Task: estimate the r2SCAN+D3(BJ) result for C10H6Se2 in P-1 (under an applied pressure of 1.5 GPa).
Answer: CBM effective mass 1.17 m₀

Q: What does r2SCAN give for DyF6NaRb2 in Fm-3m?
A: The CBM effective mass is 0.51 m₀.

Task: estimate the r2SCAN, without spin-orbit coupling, over all directions result for Al2Se3 in Cc.
Answer: CBM effective mass 0.26 m₀

Task: estimate the r2SCAN+U result for Fe2O9Sr3Te in P-3m1.
Answer: CBM effective mass 2.80 m₀

Q: What does PBEsol give for AlAs4Ga2In in I-4?
A: The CBM effective mass is 0.04 m₀.

Task: estimate the r2SCAN result for Cu3S3Tm in R-3.
Answer: CBM effective mass 0.84 m₀

Q: What does r2SCAN+rVV10 give for Ag2BaS2SiTe2 in C2?
A: The CBM effective mass is 0.47 m₀.

Q: What does r2SCAN+U give for NiO4PbZn in Imma?
A: The CBM effective mass is 0.25 m₀.

Q: What does HSE06 give for Mg2PbTe4Zn in Cm?
A: The CBM effective mass is 0.34 m₀.

Task: estimate the HLE16 result for chloranil (C6Cl4O2) (under an applied pressure of 4.5 GPa) (remark: doubtful).
Answer: CBM effective mass 2.57 m₀

Task: estimate the PBEsol result for HfNO2Y in I212121 (under an applied pressure of 10 GPa).
Answer: CBM effective mass 0.53 m₀

Q: What does r2SCAN+D3(BJ)-ATM give for ordered Mg0.8Hg0.2Te in R3m?
A: The CBM effective mass is 0.13 m₀.

Q: What does r2SCAN+U+rVV10 give for (NH4)2CrCl5·H2O in Pnma?
A: The CBM effective mass is 4.30 m₀.

Q: What does r2SCAN+rVV10 give for C8H6CuN3 in P21/c?
A: The CBM effective mass is 3.20 m₀.

Q: What does HSE06+D3 give for C6H8B2O4 in P-1 ((010)-plane biaxial strain: -1.2%)?
A: The CBM effective mass is 1.79 m₀.

Q: What does AM05+U give for Pb2ZrTiO6 in P4/mmm (remark: doubtful)?
A: The CBM effective mass is 0.83 m₀.

Q: What does r2SCAN+U give for CsF6MoSr in Imma?
A: The CBM effective mass is 1.30 m₀.

Task: estimate the PBEsol result for AgCuZnSiTeSe3 in P1.
Answer: CBM effective mass 0.08 m₀

Task: estimate the GLLB-SC result for KPb2Rb3Zn2 in Pm ((001)-plane biaxial strain: -0.75%).
Answer: CBM effective mass 0.41 m₀

Q: What does PBEsol give for ordered BaAs0.5P3.5 in P1?
A: The CBM effective mass is 0.70 m₀.

Q: What does PBEsol give for ScPb2NbO6 in P4/mmm (remark: doubtful)?
A: The CBM effective mass is 0.43 m₀.

Task: estimate the r2SCAN result for CsLaS2 in R-3m ((11-20)-plane biaxial strain: +0.8%) (remark: doubtful).
Answer: CBM effective mass 0.58 m₀

Q: What does r2SCAN+rVV10 give for C13H10N2O6 in P-1?
A: The CBM effective mass is 7.30 m₀.

Task: estimate the r2SCAN+rVV10 result for C5H3Ag2N3O5 in P21/c.
Answer: CBM effective mass 39.00 m₀

Task: estimate the r2SCAN result for Ca2SiS4 in Pnma.
Answer: CBM effective mass 1.10 m₀

Q: What does r2SCAN+rVV10 give for BiCa2 in I4/mmm?
A: The CBM effective mass is 0.78 m₀.

Q: What does r2SCAN+rVV10 give for spinel Er2MgSe4?
A: The CBM effective mass is 0.40 m₀.

Q: What does r2SCAN+U+rVV10 give for BaCl6LiV in P312?
A: The CBM effective mass is 7.90 m₀.

Task: estimate the PBEsol result for GeMg2O4 in C2/m (at the lattice parameters of Mg2SnO4) (remark: doubtful: a control may not isolate what it is meant to, or may not be quite as described).
Answer: CBM effective mass 0.32 m₀

Task: estimate the rSCAN result for HfO6Pb2Zr in P4/mmm (at the lattice parameters of Pb2HfTiO6).
Answer: CBM effective mass 0.27 m₀

Q: What does r2SCAN+U give for BFeNa3O7Si in P21/m?
A: The CBM effective mass is 30.00 m₀.

Q: What does r2SCAN+rVV10 give for K3Ac3ZrS8 in R-3m?
A: The CBM effective mass is 0.80 m₀.